## Cd2SnSiP4 (space group I-4, No. 82)
r2SCAN results
electron effective mass m*: 0.14 m_0

## SrSnO3 (space group Imma), -1% biaxial strain in the (100) plane
PBEsol results
electron effective mass m*: 0.35 m_0

## YAgGe2S4 (space group P2/m, No. 10)
r2SCAN+rVV10+SOC results
remark: doubtful
electron effective mass m*: 0.64 m_0

## Ge2H12B2N2 (space group P21/c), at 4 GPa
r2SCAN+rVV10 results
electron effective mass m*: 0.56 m_0

## Ag2HgSiTe2Se2 (space group Fmm2)
r2SCAN+rVV10 results
electron effective mass m*: 0.10 m_0

## SnS (tin monosulfide) (space group I4/m, No. 87)
r2SCAN+rVV10 results
electron effective mass m*: 0.62 m_0
experiment: SnS (Pnma): electron mass 0.45 m_e (density-of-states, approximate)

## Sr2CuWO6 (strontium copper tungstate) (space group C2/m, No. 12)
r2SCAN results
electron effective mass m*: 4.10 m_0

## Sc2OBr3 (space group C2/m, No. 12)
r2SCAN+rVV10 results
electron effective mass m*: 3.10 m_0